| crystal | symmetry | method | energy separation between the two highest valence bands [eV] |
|---|---|---|---|
| Rb₃Ho₂ErTe₆ | C2/m, No. 12 | r2SCAN+rVV10 | 0.00 |